Computed values

gaspéite (nickel carbonate) by r2SCAN0 → volume of the conventional unit cell (hexagonal axes) 265.8 Å³, number of atoms in the cell 30
HfZrO4 (space group P-4m2) by MACE-MPA-0 (machine-learned potential) → cell volume 69.21 Å³, number of atoms in the cell 6
SnBeRbBr5 (space group C2/c) by r2SCAN+rVV10 → volume of the unit cell (32 atoms) 1064 Å³
SnHgAg2Se2S2 (space group C2) by r2SCAN+rVV10 → unit-cell volume (Z = 2) 411.7 Å³, volume per atom 25.73 Å³
W5Nb4 (space group I4/mmm) by DFT (r2SCAN) → unit cell volume (Z = 2) 300.2 Å³
VNbTi3O11 (space group P21/m) by r2SCAN+rVV10 → unit cell volume (32 atoms) 371.2 Å³
Mn2CoNiO6 (space group R3) by r2SCAN+U → cell volume V (hexagonal axes) 287.4 Å³, number of atoms in the cell 30
AlGa5Fe2 (space group P21) by DFT (r2SCAN) → unit cell volume 247.7 Å³, number of formula units Z 2